DFT results

Calculations on tetragonal Hf₂Pt [#139] with r2SCAN meta-GGA yield a transport spin polarisation P_t (negative for minority spin) of 0.00 %, a minimum plasma frequency over all directions of 5.22 eV, a maximum plasma frequency over all directions of 5.37 eV, a ρλ product of 11.9 10⁻¹⁶ Ω m², a ρλ along the best axis of 11.7 10⁻¹⁶ Ω m² and a ρ_0λ along the worst transport axis of 12.3 10⁻¹⁶ Ω m².

Calculations on Zn2SnGeN4 [I-4] with r2SCAN meta-GGA yield a low-frequency dielectric constant of 11.3.

Calculations on monoclinic AgZnGaSe₃ [#8] with r2SCAN+rVV10 yield a bulk modulus of 63 GPa.

Calculations on monoclinic C₈H₈F₆N₂O₄S₂ [#9] with r2SCAN+rVV10 yield an energy separation between the two highest valence bands of 0.00 eV.

Calculations on monoclinic Yb₂AmNbO₆ [#7] with r2SCAN meta-GGA yield a ħω_p of 0.18 eV, an RMS Fermi velocity of 0.16 ×10⁵ m/s, a figure of merit ρ_0λ of 279 ×10⁻¹⁶ Ω m², a ħω_p,min of 0.14 eV, a largest principal value of ω_p of 0.23 eV and a product of resistivity and electron mean free path along the most favourable axis of 177 ×10⁻¹⁶ Ω m².

Calculations on NaHgPO4 [Cmcm] with r2SCAN meta-GGA yield an electric field gradient V_zz at Na of -0.63 ×10²¹ V/m², a η_Q(Na) of 0.97, a Na quadrupolar coupling magnitude of 1.59 MHz, a highest nuclear quadrupole resonance frequency of sodium of 0.913 MHz, an electric field gradient V_zz at P of -2.39 ×10²¹ V/m² and a η_Q(P) of 0.90.

With DFT-LDA, we obtain for Zr4CdGa [I422] (+2% uniaxial strain along [110]) an electronic DOS in a window of about ±0.2 eV centered on the Fermi energy of 1.035 states/eV per atom.

With r2SCAN+rVV10, we obtain for tungstenite (WS₂) [#194] (at T = 600 K) a phonon thermal conductivity (κ_ph) of 60 W/m·K, a phonon thermal conductivity of the isotopically pure crystal of 68 W/m·K, a lattice thermal conductivity at a grain size of 100 nm of 24 W/m·K, a lattice thermal diffusivity of 28 mm²/s, a C_V per unit volume of 2.16 MJ/(m³ K) and a heat-capacity-weighted phonon–phonon linewidth in per cent of frequency of 0.36.

Calculations on tetragonal LaRu₂Zn₂C [#123] with PBEsol+DMFT yield a max. long-lived d moment (PM state) of 0.070 Bohr magnetons, an instantaneous d-shell moment (maximum over sites) of 1.468 Bohr magnetons and a mass enhancement m*/m of 1.084.

Calculations on tetragonal HfZr₃Cu₂ [#99] (lattice parameters set to HfZr₃Au₂ values) with r2SCAN+D3(BJ)-ATM yield an electronic DOS in a window of about ±0.2 eV centered on the Fermi energy of 0.568 states/eV per atom.

Calculations on WSi3 on amorphous ZrO2 with r2SCAN meta-GGA (remark: a learned potential made the glass; this method failed a lab check: effective work function on HfO₂) yield an effective work function (EWF) of 3.94 eV.

With r2SCAN meta-GGA, we obtain for orthorhombic Sc₃InO [#63] an ε_2^inter(0.5 eV) of 30, an ε_2^inter(0.75 eV) of 20, an ε_2^inter(1 eV) of 19, an ε_2^inter(1.25 eV) of 17, an ε_2^inter(1.5 eV) of 16 and an ε_2^inter(2 eV) of 13.

With r2SCAN with HSE06 band edges, we obtain for V(C) in beta-ZnC₂O₄ (at the allowed chemical potentials that minimize its formation energy) a formation energy with the Fermi level at midgap of 3.27 eV.

With EV93, we obtain for the hexagonal MgCdZnS₃(101̄0) surface [#186] (film thickness 3.4 Å) a surface ionisation energy of 4.70 eV.

With r2SCAN meta-GGA, we obtain for wurtzstannite Cu₂MnGeSe₄ (at T = 300 K) a third- to second-order force ratio F_3/F_2 in percent at classical thermal displacements of 23, a percent of heat-carrying phonon scattering due to four-phonon processes of 13 and a coherence contribution to lattice thermal conductivity in percent of 3.

Calculations on K(H3PO4)(H2PO4) [P21/c] with r2SCAN meta-GGA yield a Pugh's ratio B/G of 2.07, a longitudinal elastic wave velocity (v_l) of 3.77 km s⁻¹, a S-wave velocity V_S of 2.04 km s⁻¹, a v_m of 2.28 km s⁻¹, a Θ_D of 302 K and a minimum phonon thermal conductivity of 0.86 W/m·K.

Calculations on CuZnZrTe3 [C2/m] with r2SCAN meta-GGA yield a volumetric mass density of 6.30 g cm⁻³, an energy relative to competing phases of 141 meV atom⁻¹, an E_coh per atom of 3.55 eV per atom and a density of states at the Fermi level of 0.48 per eV per atom.

With MACE-MPA-0 (machine-learned potential), we obtain for Z-phase TaCrN [#129] a softest optical mode frequency at q = 0 (negative if unstable) of 74.67 cm⁻¹.

With r2SCAN, against HSE06's band edges, we obtain for Hᵢ in ecandrewsite (ZnTiO₃) a donor level below the CBM of 0.87 eV, a depth of the defect's deepest level from the nearer band edge of 0.87 eV, an acceptor charge transition level referenced to the VBM of 3.90 eV and a formation energy of H_i⁺ at the VBM relative to H₂ gas of -1.95 eV.

With r2SCAN+rVV10, we obtain for rhombohedral Sr₂IrCu [#160] an ε_2^inter(0.5 eV) of 39, an ε_2^inter(0.75 eV) of 45, an ε_2^inter(1 eV) of 28, an ε_2^inter(1.25 eV) of 16, an ε_2^inter(1.5 eV) of 13 and an ε_2^inter(2 eV) of 11.

With r2SCAN meta-GGA, we obtain for La5ScAg4 [P4/mmm] an electric field gradient V_zz at Sc of 3.30 ×10²¹ V/m², a η_Q(Sc) of 0.00, a Sc quadrupolar coupling magnitude of 17.6 MHz and a highest nuclear quadrupole resonance frequency of scandium of 3.76 MHz.

Calculations on cubic Ni₇Ge [#225] with r2SCAN meta-GGA yield a 3d-projected electron count per Ni site in the occupied bands of 8.8, a band center ε_3d − E_F of occupied Ni states of -2.23 eV, a 4s-projected electron count per Ge site in the occupied bands of 1.5, a band center ε_4s − E_F of occupied Ge states of -10.06 eV, a 4p-projected electron count per Ge site in the occupied bands of 3.1 and a band center ε_4p − E_F of occupied Ge states of -5.24 eV.

Calculations on Sr2SeS [R-3m] with r2SCAN meta-GGA yield a ΔE_f of -2.42 eV per atom.

Calculations on monoclinic Pd₂Cu₂Au [#12] with r2SCAN meta-GGA yield a Cu quadrupolar coupling magnitude of 4.19 MHz and a highest nuclear quadrupole resonance frequency of copper of 2.19 MHz.

Calculations on tetragonal CaAg₂GaS₄ [#121] with WC (remark: doubtful: it includes the strain energy of another functional's geometry) yield a ΔE_f of -0.77 eV per atom.

With HSE06 hybrid DFT, we obtain for monoclinic Sr₂TmTaO₆ [#14] (remark: 4f levels left out) a calculated min. direct gap of 5.58 eV.

With HSE06 hybrid DFT, we obtain for tetragonal Ni₄RhAl₅ [#123] (remark: doubtful: it includes the strain energy of another functional's geometry) a ΔE_f of -0.86 eV per atom.

Calculations on monoclinic AgCuBr₃ [#15] with r2SCAN+U+rVV10 yield a ρλ along the worst axis of 44.4 ×10⁻¹⁶ Ω m².

Calculations on orthorhombic Ba₂CaIr [#71] with r2SCAN+rVV10 yield a DOS at E_F of 0.52 per eV per atom.

With r2SCAN meta-GGA, we obtain for trigonal Sc₂C [#164] a particle elongation (Gibbs–Wulff construction) of 1, a flatness of the Wulff construction of 1.37, an average surface energy of the equilibrium crystal shape of 1.22 J/m², a formation energy ΔE_f for a 5 nm crystallite of -0.369 eV per atom and an area fraction of {0001} facets in the Wulff shape of 20 %.

With AM05, we obtain for tetragonal Nb₃HfCN₃ [#99] an electronic DOS in a window of about ±0.2 eV centered on the Fermi energy of 0.434 states/eV per atom.

With rev-vdW-DF2, we obtain for trigonal V₃Ti₂Se₇Te₃ [#156] (lattice parameters set to Hf₃Ti₂Se₇Te₃ values) a total magnetic moment per atom of 0.23 Bohr magnetons per atom.